Calculated properties

At the r2SCAN level, tetragonal P3Ru4Sr [P4/mmm] shows an energy above hull (E_hull) of 69 meV atom⁻¹, a cohesive energy (E_coh) of 5.40 eV per atom, a DOS at the Fermi level of 0.64 per eV per atom, a bare linear specific-heat coefficient γb of 12.08 mJ/(mol K²) and a D_calc of 7.30 g/cm3.